First-principles data

crystal; space group; method; result
Zr2CuGeSi3; Cmcm; DFT (r2SCAN); "number of electrons in occupied 4d states per Zr atom 3.3; DOS-weighted average of E − EF over occupied Zr 4d states -2.52 eV; number of electrons in occupied 3d states per Cu atom 9.7; DOS-weighted average of E − EF over occupied Cu 3d states -3.67 eV; number of electrons in occupied 4s states per Ge atom 1.3; DOS-weighted average of E − EF over occupied Ge 4s states -8.80 eV"
La2CCl; R-3m, no. 166; DFT (r2SCAN); "number of electrons in occupied 3p states per Cl atom 5.4; DOS-weighted average of E − EF over occupied Cl 3p states -6.48 eV"
ZrTi2Ni4Sb4; I-42m, no. 121; DFT (r2SCAN); "number of electrons in occupied 5s states per Sb atom 1.6; occupied Sb 5s band center relative to the valence band maximum -9.68 eV; number of electrons in occupied 5p states per Sb atom 3.8; occupied Sb 5p band center relative to the valence band maximum -3.05 eV"
RaSrN4; C2, no. 5; DFT (r2SCAN); "number of electrons in occupied 2p states per N atom 3.6; DOS-weighted average of E − EF over occupied N 2p states -5.62 eV"
Li4ZnReO6; C2; DFT (r2SCAN); "number of electrons in occupied 3d states per Zn atom 9.9; occupied Zn 3d band center relative to the valence band maximum -6.14 eV; number of electrons in occupied 5d states per Re atom 4.1; occupied Re 5d band center relative to the valence band maximum -6.14 eV; number of electrons in occupied 2p states per O atom 5.1; occupied O 2p band center relative to the valence band maximum -4.37 eV"
KSnPS4; P2_1/c, no. 14; DFT (r2SCAN); "number of electrons in occupied 3p states per S atom 4.6; occupied S 3p band center relative to the valence band maximum -2.63 eV"
Y2Ni15Zn2; R-3m, no. 166; DFT (r2SCAN); "number of electrons in occupied 4d states per Y atom 2.3; DOS-weighted average of E − EF over occupied Y 4d states -2.85 eV; number of electrons in occupied 3d states per Ni atom 8.9; DOS-weighted average of E − EF over occupied Ni 3d states -2.03 eV; number of electrons in occupied 3d states per Zn atom 10; DOS-weighted average of E − EF over occupied Zn 3d states -7.59 eV"
La6Au2C; P21/c; DFT (r2SCAN); "number of electrons in occupied 5d states per La atom 2.1; DOS-weighted average of E − EF over occupied La 5d states -1.50 eV; number of electrons in occupied 4f states per La atom 0.1; DOS-weighted average of E − EF over occupied La 4f states -1.56 eV; number of electrons in occupied 5d states per Au atom 9.5; DOS-weighted average of E − EF over occupied Au 5d states -4.96 eV"
Ba4GaBi4; P4_2/nmc, no. 137; r2SCAN+rVV10; "number of electrons in occupied 5p states per Ba atom 6.0; DOS-weighted average of E − EF over occupied Ba 5p states -13.41 eV; number of electrons in occupied 4s states per Ga atom 1.2; DOS-weighted average of E − EF over occupied Ga 4s states -6.21 eV; number of electrons in occupied 4p states per Ga atom 2.2; number of electrons in occupied 6s states per Bi atom 1.8"
Ba6NiPd; P-31c, no. 163; DFT (r2SCAN); "number of electrons in occupied 5p states per Ba atom 6.0; DOS-weighted average of E − EF over occupied Ba 5p states -14.40 eV; number of electrons in occupied 3d states per Ni atom 9.2; DOS-weighted average of E − EF over occupied Ni 3d states -1.41 eV; number of electrons in occupied 4d states per Pd atom 9.7; DOS-weighted average of E − EF over occupied Pd 4d states -2.88 eV"
Cu3PdO6; P2/m, no. 10; DFT (r2SCAN); "number of electrons in occupied 3d states per Cu atom 9.0; DOS-weighted average of E − EF over occupied Cu 3d states -3.33 eV; number of electrons in occupied 4d states per Pd atom 7.9; DOS-weighted average of E − EF over occupied Pd 4d states -4.10 eV; number of electrons in occupied 2p states per O atom 4.9; DOS-weighted average of E − EF over occupied O 2p states -3.93 eV"
K2CaCr2O8·2H2O; P-1, no. 2; DFT (r2SCAN); "number of electrons in occupied 1s states per H atom 0.3; occupied H 1s band center relative to the valence band maximum -6.64 eV"
Ir3ZnIn2; P4/mmm; DFT (r2SCAN); "number of electrons in occupied 5p states per In atom 2.2; DOS-weighted average of E − EF over occupied In 5p states -4.72 eV"
CaZnSbH; P3m1, no. 156; DFT (r2SCAN); "number of electrons in occupied 1s states per H atom 1.6; occupied H 1s band center relative to the valence band maximum -4.56 eV"
Y3MgAl2; P-3m1, no. 164; DFT (r2SCAN); "number of electrons in occupied 4d states per Y atom 2.3; DOS-weighted average of E − EF over occupied Y 4d states -1.64 eV; number of electrons in occupied 3p states per Al atom 2.4; DOS-weighted average of E − EF over occupied Al 3p states -1.90 eV"
Ti4InC2As; P-6m2, no. 187; DFT (r2SCAN); "number of electrons in occupied 3d states per Ti atom 2.8; DOS-weighted average of E − EF over occupied Ti 3d states -2.38 eV; number of electrons in occupied 5s states per In atom 1.2; DOS-weighted average of E − EF over occupied In 5s states -5.37 eV; number of electrons in occupied 5p states per In atom 2.3; DOS-weighted average of E − EF over occupied In 5p states -2.70 eV"